We ran r2SCAN+D4 on trigonal Hf₃C₂ (hafnium carbide) (space group P-3m1) and found that its unit cell volume (5 atoms) is 73.95 Å³ and its volume per atom is 14.79 Å³.

When Nb2CoNi2Si4 (space group P3m1) is calculated with HSE06, the unit cell volume (Z = 1) is 129.2 Å³.

We ran PBEsol on tetragonal La-Pt-Au-Al compound LaPtAuAl₂ (space group P4/nmm) and found that its unit cell volume is 197.5 Å³ and its number of atoms in the cell is 10.

When Li2TlAsO4 (space group I-42m) is calculated with HISS+SOC, the unit cell volume is 212.1 Å³, the number of formula units Z is 2 and the volume per atom is 13.26 Å³.

We ran PBEsol on Au2ZnSiS4 (space group I-42m) and found that its unit cell volume (Z = 2) is 319.7 Å³.

We ran r2SCAN+SOC on Mo3W (space group Pm-3n) and found that its unit cell volume is 127.6 Å³, its number of atoms in the cell is 8 and its volume per atom is 15.96 Å³.

We ran r2SCAN on orthorhombic Ni-Cu-Al compound Ni₂CuAl₃ (space group Cmmm) and found that its unit cell volume (12 atoms) is 145.0 Å³ and its volume per atom is 12.08 Å³.

When tetragonal Pt-Ga-Pb compound Pt₆GaPb (space group P4/mmm) is calculated with r2SCAN, the unit cell volume is 128.9 Å³, the number of atoms in the cell is 8 and the volume per atom is 16.11 Å³.

We ran MS1 on tetragonal Ir-Mg-Zn-Al compound Ir₄MgZnAl₂ (space group I4/mmm) and found that its unit cell volume is 216.2 Å³ and its number of formula units Z is 2.

We ran rev-vdW-DF2 on monoclinic PdNb₂Se₆ (palladium niobium selenide) (space group C2/m) and found that its unit cell volume is 388.2 Å³ and its number of formula units Z is 2.

When C15 MgZn₂ (space group Fd-3m) is calculated with PBEsol, the unit cell volume (24 atoms) is 382.9 Å³.

We ran PBEsol on tetragonal Hf-W-Ru compound Hf₂WRu (space group P4/mmm) and found that its unit cell volume (4 atoms) is 68.81 Å³.

We ran PBEsol on rhombohedral NaCO₃ (space group R-3c) and found that its unit cell volume (hexagonal axes) is 383.1 Å³ and its number of formula units Z is 6.

When monoclinic Mg₂Zn₂SnSiO₈ (space group C2/m) is calculated with PBEsol, the unit cell volume (28 atoms) is 302.7 Å³ and the volume per atom is 10.81 Å³.

When cubic Ta₆AlSi (tantalum aluminum silicide) (space group Pm-3) is calculated with PBEsol, the unit cell volume (Z = 1) is 133.4 Å³ and the volume per atom is 16.68 Å³.

We ran HSE06 on cubic Ni-Sn compound NiSn₂ (space group Fm-3m) and found that its unit cell volume is 238.8 Å³ and its number of formula units Z is 4.

We ran r2SCAN on InGa3PSb3 (space group Amm2) and found that its unit cell volume is 451.2 Å³ and its number of formula units Z is 2.

When tetragonal CsNa₂CuSe₂ (cesium sodium copper selenide) (space group P4mm) is calculated with PBEsol, the unit cell volume is 182.1 Å³ and the number of formula units Z is 1.

When Y3Hg2 (space group P4/mbm) is calculated with r2SCAN, the unit cell volume (10 atoms) is 273.0 Å³.

We ran HSE06 on monoclinic barium dicarbide (space group C2/m) and found that its unit cell volume is 279.5 Å³, its number of atoms in the cell is 12 and its volume per atom is 23.29 Å³.

When tetragonal NaMnAs (sodium manganese arsenide) (space group P4/nmm) is calculated with PBE (remark: not the ground state), the unit cell volume (Z = 2) is 110.9 Å³.

We ran MACE-MPA-0 (machine-learned potential) on ScAlO3 (space group Cm) and found that its unit cell volume is 228.5 Å³ and its number of formula units Z is 4.

We ran r2SCAN on cubic Mn₃InC (manganese indium carbide) (space group Pm-3m) and found that its unit cell volume is 68.15 Å³ and its number of formula units Z is 1.

When Ca2ZrTiO6 (space group Amm2) is calculated with rigid-ion Morse (force field) (remark: doubtful: it relaxed to a cell whose proportions differ from the given one's by over 8%), the unit cell volume (20 atoms) is 254.7 Å³ and the volume per atom is 12.73 Å³.

When hexagonal tungstia (space group P6/mmm) is calculated with LDA, the unit cell volume (12 atoms) is 178.6 Å³.

We ran r2SCAN+U on monoclinic BaCuCoF₆ (barium copper cobalt fluoride) (space group C2) and found that its unit cell volume is 280.4 Å³ and its number of atoms in the cell is 18.

We ran TM on tetragonal YCuSi (yttrium copper silicide) (space group P4/nmm) and found that its unit cell volume (6 atoms) is 107.3 Å³.

We ran r2SCAN on cubic Na-Y-Pd-Sn compound NaYPdSn (space group F-43m) and found that its unit cell volume is 327.4 Å³, its number of atoms in the cell is 16 and its volume per atom is 20.46 Å³.

We ran r2SCAN+rVV10 on triclinic C₇H₆AgF₃N₂O₂ (space group P-1) and found that its unit cell volume (42 atoms) is 426.7 Å³ and its volume per atom is 10.16 Å³.

When monoclinic HfSi₂N₄ (space group Pm) is calculated with PBE, the unit cell volume is 173.4 Å³, the number of atoms in the cell is 14 and the volume per atom is 12.38 Å³.

When monoclinic niobium oxydiiodide (space group C2) is calculated with r2SCAN+rVV10, the unit cell volume (Z = 4) is 434.1 Å³.

We ran PBEsol on orthorhombic SrCaSc₂Sb₂O₂ (space group Pmm2) and found that its unit cell volume is 190.5 Å³, its number of formula units Z is 1 and its volume per atom is 23.82 Å³.